Computed values

* Ba$_5$Cd$_2$Sb$_4$O$_2$ (001) (C2/m), top layer Ba, then O, from the bulk band edges: r2SCAN+rVV10 E$_{vac}$ − E$_{CBM}$ 1.91 eV
* Hf$_3$ZrCN$_2$ (11$\bar{2}$0) (R3m), 4.8 Å thick layer: LDA near-Fermi-level density of states (DOS, window half-width ≈ 0.2 eV) 0.622 states/eV per atom